DFT results

Q: What does HSE give for UK<sub>2</sub>Rb<sub>3</sub>S<sub>6</sub> (C2/m)?
A: The theoretical band gap is 0.2 eV.

Q: What does MGGAC give for Zn<sub>2</sub>SiO<sub>4</sub> phase III (+1% biaxial strain in the (010) plane)?
A: The theoretical band gap is 3.6 eV.
When unstrained Zn2SiO4 (willemite, R-3) is measured, the band gap is 5.4 eV.

Q: What does WC give for PbSiGe<sub>6</sub> (I-4) (-1.5% biaxial strain in the (110) plane)?
A: The theoretical band gap is 0.0 eV.

Task: estimate the HSE result for BAsO<sub>3</sub> (P2<sub>1</sub>/c).
Answer: theoretical band gap 5.6 eV

Task: estimate the WC result for MnFe3PtNi3 (P4mm).
Answer: theoretical band gap 0.0 eV

Q: What does DFT-LDA give for Mg<sub>2</sub>PbCdO<sub>4</sub> (Pmm2)?
A: The theoretical band gap is 1.1 eV.

Q: What does HSE give for Ni<sub>5</sub>CuS<sub>8</sub> (F-43m)?
A: The theoretical band gap is 0.0 eV.

Task: estimate the HSE result for the (10-10) surface of AlPd<sub>4</sub>YMg<sub>2</sub> (R-3m) (3.9 Å film).
Answer: theoretical band gap 0.0 eV

Q: What does HSE give for Ce<sub>3</sub>O<sub>4</sub>Br (Cmcm)?
A: The theoretical band gap is 2.9 eV.

Task: estimate the CAM-B3LYP result for SnZnCdMgS<sub>4</sub> (I-4).
Answer: theoretical band gap 4.2 eV

Q: What does r²SCANh give for TiPoO<sub>4</sub> (P2<sub>1</sub>)?
A: The theoretical band gap is 3.4 eV.

Q: What does r²SCAN give for Li<sub>8</sub>As<sub>2</sub>Po (Immm)?
A: The theoretical band gap is 1.5 eV.

Task: estimate the HSE06+D3 result for C<sub>14</sub>H<sub>14</sub>Br<sub>2</sub>N<sub>2</sub>OZn (P-1).
Answer: theoretical band gap 2.9 eV

Q: What does PBEsol+U give for MnLaSbO<sub>6</sub> (P312) (at 9 GPa)?
A: The theoretical band gap is 2.3 eV.

Task: estimate the HSE12s result for ZrSe<sub>2</sub> (R-3m).
Answer: theoretical band gap 1.0 eV
In experiments on ZrSe2 (C6 (CdI2 type), P-3m1), the optical gap is 1.2 eV (298 K).

Task: estimate the HSE result for AuCsSe<sub>2</sub> (P4/mbm).
Answer: theoretical band gap 1.7 eV